First-principles data

DFT-r2SCAN gives Ca2 Ga4 Pt3 Si1 in P-4m2, no. 115 a number of electrons in occupied 5d states per Pt atom of 9.1, an occupied Pt 5d band center relative to the Fermi level of -3.68 eV, a number of electrons in occupied 4s states per Ga atom of 1.2, an occupied Ga 4s band center relative to the Fermi level of -6.92 eV, a number of electrons in occupied 4p states per Ga atom of 2.3 and an occupied Ga 4p band center relative to the Fermi level of -3.69 eV.